Simulation summary

## LiAgCrO4 (I-4)
SG4 results
unit cell volume: 202.9 Å³
number of formula units Z: 2
volume per atom: 14.49 Å³

## TaNbNiRh (P4mm)
r²SCAN results
unit cell volume (Z = 1): 60.60 Å³
volume per atom: 15.15 Å³

## CsNa2Bi (Pmmn)
r²SCAN results
volume of the conventional unit cell: 328.3 Å³
number of formula units Z: 2

## TiFe2Co5 (I4/mmm)
r²SCAN results
unit cell volume: 187.2 Å³
number of atoms in the cell: 16

## layered perovskite Sr2MoO4 (I4/mmm)
GGA-PBEsol results
cell volume V: 193.4 Å³
number of atoms in the cell: 14
volume per atom: 13.81 Å³

## LaSc2BiO6 (R32)
GGA-PBE results
cell volume (hexagonal axes): 404.2 Å³
number of formula units Z: 3

## Li2BiF5 (I4/m)
AM05 results
volume of the unit cell (Z = 2): 260.0 Å³
volume per atom: 16.25 Å³

## LiBe3AlO5 (P6_3mc)
r²SCAN results
unit cell volume (20 atoms): 146.4 Å³